Simulation summary

DFT-r2SCAN run on O12 Re1 Tm6(21-34) surface (space group R-3, No. 148), terminated by O (out of O12 Re1 Tm6) over Tm6ReO11 (out of O12 Re1 Tm6) and O12 Re1 Tm6 finished: surface formation energy = 1.4 J/m2
DFT-PBEsol run on Mo1 N4 Nb2 Zr1(11-20) surface (space group P3m1, No. 156), 4.5 Å film finished: surface formation energy = 2.4 J/m2
DFT-r2SCAN run on MoC (molybdenum monocarbide) (space group P42mc, No. 105), (001) slab finished: surface formation energy = 3.3 J/m2
DFT-r2SCAN run on gamma-silicon nitride(100) surface (space group Fd-3m, No. 227) finished: surface formation energy = 2.7 J/m2 [expt.: Si3N4 (phase not stated): mean surface energy = 1.8 J/m² (powder, clean, not oxidised)]